Computed values

r²SCAN+rVV10 predicts that GdSiTe3 [R-3] has a magnetic moment of 0.00 μB/formula unit. HSE12 predicts that Sn2VS3Te3 [P3m1] (remark: another spin order may be lower) has a magnetic moment of 2.30 μB/formula unit. r2SCAN predicts that Ba2SrLaRuZnO8 [Amm2] (remark: another spin order may be lower) has a net moment of 3.00 μB/formula unit. LDA gives V2Pt2Se5Te3 [P3m1] (remark: another spin order may be lower) a magnetic moment of 2.43 μB per formula unit. r2SCAN predicts that Sc3N [R-3] has a magnetic moment of 0.00 μB/formula unit. r²SCAN+rVV10 gives Tb(SeO3)I [Pnma] (remark: 4f moments left out) a net moment per formula unit of 0.00 μB. r2SCAN predicts that Cr2Rh5Ir [Pbam] has a total spin moment per formula unit of 0.00 μB. r2SCAN predicts that K2S2O6 [P321] has a magnetic moment of 0.00 μB per formula unit. r2SCAN gives RaHBr [Pnma] a net magnetic moment of 0.00 μB/formula unit. r²SCAN+rVV10 predicts that Co3Pt4Cu [P4/mmm] has a total magnetic moment of 7.57 μB per formula unit. r2SCAN gives Co2In3Ni2 [R3m] (remark: another spin order may be lower) a magnetic moment per formula unit of 3.99 μB. PBEsol gives HfNbTi2O8 [P422] (remark: another spin order may be lower) a net magnetic moment of 1.00 μB/formula unit. r2SCAN predicts that GdReC2 [P63/mmc] has a net magnetisation per formula unit of 6.95 μB. r2SCAN gives ScMnGe2 [Pbam] a magnetic moment of 0.00 μB per formula unit. r2SCAN gives PbCdS2 [Cm] a magnetic moment of 0.00 μB per formula unit. r²SCAN+U gives Y7Cu16TiO32 [P1] (remark: the magnetic order is undecided) a total magnetic moment per formula unit of 1.00 μB. r2SCAN predicts that NiRh7Pd2 [C2] (remark: another spin order may be lower) has a net magnetisation of 3.39 μB per formula unit. PBEsol predicts that Sr2Rh3Pd [R-3m] has a net magnetisation of 0.00 μB per formula unit. r²SCAN+U predicts that Y2Mn2O5 [C2/m] has a net magnetisation of 0.00 μB per formula unit. HSE06 gives MnNiS2O8 [P-3m1] (remark: another spin order may be lower) a total magnetic moment of 7.00 μB/formula unit. LDA predicts that YTiO3 [R3c] has a total spin moment of 0.96 μB/formula unit. r²SCAN+rVV10 gives Rb6NbP4 [P63mc] a magnetic moment per formula unit of 1.00 μB. r²SCAN+rVV10 predicts that VNbO4 [I41md] has a magnetic moment per formula unit of 2.00 μB. r2SCAN predicts that MnIr2Al4 [R-3m] has a net magnetisation per formula unit of 3.33 μB. PBEsol+D3(BJ)-ATM gives Mo3ReS8 [P-6m2] a magnetic moment per formula unit of 0.00 μB. r2SCAN predicts that ZnBeSiO4 [I-4] has a total magnetic moment of 0.00 μB per formula unit. r2SCAN gives Mn8N [Fm-3m] (remark: doubtful; another spin order may be lower) a total spin moment of 10.63 μB/formula unit. WC gives Cu2FeSiSe4 [Fmm2] a magnetic moment of 0.00 μB/formula unit. r2SCAN gives Zr4In5N3 [P-3m1] a net magnetic moment of 0.00 μB/formula unit. r2SCAN gives MnPt2 [I41/amd] a net magnetic moment of 0.00 μB/formula unit. r2SCAN predicts that In2Ga3O7 [P21/m] has a total magnetic moment of 0.00 μB/formula unit. r2SCAN predicts that CaCuCd2 [Cmcm] has a net moment per formula unit of 0.00 μB.